Simulation summary

Q: What does DFT (r2SCAN) give for IrSbS (space group Pca2_1, orthorhombic)?
A: The maximum thickness-shear-mode (TSM) coupling coefficient k² is 0.2 %, the maximum e31,f of a clamped film is 0.21 C/m2 and the (e31,f²/ε)_max is 0.3 GPa.